First-principles data

HSE06 hybrid DFT run on double perovskite Lu₂NiMnO₆ finished: free path beyond which half of the heat is carried at 300 K by the Boltzmann equation in HSE06 = 55.6 nm, share of the heat-carrying phonons' scattering that is by four-phonon collisions at 300 K by the Boltzmann equation in HSE06 = 10.6 %